DFT results

hollandite Ir4KO8 (No. 87) was studied in GGA-PBEsol, where its cell volume equals 310.2 Å³ and its number of atoms in the cell equals 26. Within r²SCAN, TcYSi (No. 129) is found to have a cell volume of 115.1 Å³ and a number of formula units Z of 2. Within r²SCAN, V3In12AgO28 (No. 1) is found to have a cell volume of 522.7 Å³ and a number of formula units Z of 1. ordered W0.5Mo0.5S2 (No. 35) was studied in rVV10, where its cell volume (12 atoms) equals 225.4 Å³ and its volume per atom equals 18.79 Å³. Within r²SCAN, AgSr2Sb (No. 166) is found to have a cell volume (hexagonal axes) of 375.7 Å³ and a number of formula units Z of 3. Within GAM, VTaC (No. 157) is found to have a cell volume of 109.8 Å³ and a number of atoms in the cell of 9. Within r²SCAN, Al3Cu2Ti (No. 6) is found to have a cell volume (6 atoms) of 84.99 Å³. Nb4VW3 (Cmmm) was studied in HSE, where its cell volume equals 260.9 Å³ and its number of formula units Z equals 2. Cu3Y8LiP4O8 (No. 39) was studied in r²SCAN, where its cell volume equals 1468 Å³, its number of formula units Z equals 4 and its volume per atom equals 15.29 Å³. Within PET-OMat-S (machine-learned potential), Pd2RuMo3Si3 (No. 156) is found to have a cell volume of 150.8 Å³ and a number of formula units Z of 1. RuRe5B2 (No. 8) was studied in r²SCAN, where its cell volume (16 atoms) equals 195.8 Å³. PtNi2Fe4 (No. 10) was studied in r²SCAN, where its cell volume equals 170.0 Å³ and its number of atoms in the cell equals 14. CaSi2 (No. 141) was studied in CHGNet 0.3.0 (machine-learned potential), where its cell volume equals 249.9 Å³ and its number of formula units Z equals 4. CSi9 (Imm2) was studied in GGA-PBEsol, where its cell volume equals 353.9 Å³ and its number of formula units Z equals 2. Within GGA-PBEsol, IrCuSiS4 (No. 74) is found to have a cell volume (28 atoms) of 456.2 Å³. AlAg6 (No. 148) was studied in GGA-PBEsol, where its cell volume (hexagonal axes) equals 344.6 Å³ and its number of atoms in the cell equals 21.